At the r2SCAN+rVV10 level, trigonal MnZn<sub>2</sub>P<sub>2</sub> in P-3m1 shows a formation energy of -0.30 eV per atom.
At the DFT-LDA level, Sr2RuSe4 in I4/mmm shows a formation energy of -1.07 eV per atom.